| crystal | space group | theory | result |
|---|---|---|---|
| SrPdZn | P-6m2 | r²SCAN | abs(C_Q) for Pd 70.5 MHz; position of the highest-frequency peak in the palladium NQR spectrum 21.1 MHz; electric field gradient V_zz at Zn 7.45 ×10²¹ V/m²; EFG asymmetry parameter η at the Zn site 0.00; abs(C_Q) for Zn 22.0 MHz; position of the highest-frequency peak in the zinc NQR spectrum 6.59 MHz |
| CsBiCdTe3 | Cmcm | r2SCAN+rVV10 | abs(C_Q) for Bi 174 MHz; position of the highest-frequency peak in the bismuth NQR spectrum 28.9 MHz; electric field gradient V_zz at Cd -4.76 ×10²¹ V/m²; EFG asymmetry parameter η at the Cd site 0.59 |
| La2CuZn4Al3 | No. 115 | r²SCAN | abs(C_Q) for Cu 1.94 MHz; position of the highest-frequency peak in the copper NQR spectrum 0.969 MHz |
| Lu2Co2Al | No. 71 | r²SCAN | abs(C_Q) for Co 19.5 MHz; position of the highest-frequency peak in the cobalt NQR spectrum 4.15 MHz; electric field gradient V_zz at Al 3.10 ×10²¹ V/m²; EFG asymmetry parameter η at the Al site 0.78; abs(C_Q) for Al 11.0 MHz; position of the highest-frequency peak in the aluminum NQR spectrum 3.01 MHz |
| CaAuInGa | No. 12 | r²SCAN | abs(C_Q) for In 114 MHz; position of the highest-frequency peak in the indium NQR spectrum 18.9 MHz; electric field gradient V_zz at Ga 3.25 ×10²¹ V/m²; EFG asymmetry parameter η at the Ga site 0.25; abs(C_Q) for Ga 13.4 MHz; position of the highest-frequency peak in the gallium NQR spectrum 6.78 MHz |
| BaMg2Bi2 | No. 70 | r2SCAN+rVV10 | abs(C_Q) for Mg 1.49 MHz; position of the highest-frequency peak in the magnesium NQR spectrum 0.447 MHz; electric field gradient V_zz at Bi -8.00 ×10²¹ V/m²; EFG asymmetry parameter η at the Bi site 0.19; abs(C_Q) for Bi 81.7 MHz; position of the highest-frequency peak in the bismuth NQR spectrum 13.6 MHz |
| NbPdPt | No. 63 | r²SCAN | abs(C_Q) for Pd 72.8 MHz; position of the highest-frequency peak in the palladium NQR spectrum 19.5 MHz |
| Eu2Mn(BO3)2 | No. 12 | r2SCAN+U | abs(C_Q) for Mn 24.2 MHz; position of the highest-frequency peak in the manganese NQR spectrum 6.52 MHz; electric field gradient V_zz at B 2.62 ×10²¹ V/m²; EFG asymmetry parameter η at the B site 0.08; abs(C_Q) for B 2.57 MHz; position of the highest-frequency peak in the boron NQR spectrum 1.29 MHz |